With r²SCAN+rVV10, we obtain for K3Ta2AsS11 (space group Cc, #9) a unit cell volume of 1656 Å³ and a number of formula units Z of 4.

With EAM (force field), we obtain for Fe2Co2Pd3 (space group R3m) a volume of the unit cell (hexagonal axes, Z = 3) of 273.4 Å³.

Calculations on Mo3Te4S2 (space group P3m1, #156) with r²SCAN+rVV10 yield a unit-cell volume of 211.9 Å³ and a number of formula units Z of 1.

With r2SCAN meta-GGA, we obtain for CsAgC2 (space group P42/mmc, #131) a volume of the conventional unit cell of 242.0 Å³, a number of formula units Z of 2 and a volume per atom of 30.24 Å³.

Calculations on Cu8Al (space group I4/mmm, #139) with HSE06 hybrid DFT yield a cell volume V (Z = 2) of 219.7 Å³.

With DFT (PBEsol), we obtain for W4Ni (space group I4/m, #87) a volume of the conventional unit cell (10 atoms) of 148.4 Å³.

With DFT (PBEsol), we obtain for PtFe (space group Pm-3m, #221) (remark: not the ground state) a unit cell volume (2 atoms) of 27.53 Å³.

Calculations on Mo3Al8 (space group C2/m, #12) with r2SCAN meta-GGA yield a unit cell volume (Z = 2) of 328.0 Å³.

Calculations on Ca9Te2SeC9 (space group P-62m, #189) with MACE-MPA-0 (machine-learned potential) yield a volume of the conventional unit cell (21 atoms) of 417.6 Å³ and a volume per atom of 19.89 Å³.

With DFT (PBEsol), we obtain for CeNiGe3 (space group Fmm2, #42) a unit cell volume of 354.9 Å³, a number of formula units Z of 4 and a volume per atom of 17.75 Å³.

Calculations on Rb2NpF6 (space group Cmcm, #63) with r2SCAN meta-GGA yield a cell volume (Z = 4) of 628.2 Å³.

With r2SCAN meta-GGA, we obtain for SrZrSi (space group I4/mmm, #139) a unit cell volume (Z = 4) of 320.0 Å³.

With BLYP, we obtain for Hf2V3Rh (space group R-3m, #166) a cell volume (hexagonal axes, Z = 3) of 304.0 Å³.

Calculations on ErFe2C2 (space group Fddd, #70) with DFT (PBE) yield a unit cell volume of 442.4 Å³ and a number of atoms in the cell of 40.

With r2SCAN meta-GGA, we obtain for V2Se3 (space group P-1, #2) a unit cell volume of 405.0 Å³ and a number of atoms in the cell of 20.

Calculations on Au4Ni (space group I4/mmm, #139) with DFT-LDA yield a conventional cell volume (10 atoms) of 152.4 Å³ and a volume per atom of 15.24 Å³.